DFT results

tetragonal ZnIn2Se4 (zinc indium selenide) [P-42m] was studied in DFT (LDA), where its unit cell volume (Z = 1) equals 179.2 Å³. Within SevenNet-0+D3(BJ) (machine-learned potential), trigonal Rb2LiRhBr6 (rubidium lithium rhodium bromide) [P-3m1] is found to have a unit cell volume (Z = 1) of 285.8 Å³. Within DFT-HSE06, LuTi2Al3Ga [Fmm2] is found to have a unit cell volume (Z = 4) of 496.5 Å³. Within DFT-PBEsol, cubic Sn5Si3 (tin silicide) [P-43m] is found to have a unit cell volume of 233.8 Å³ and a number of atoms in the cell of 8.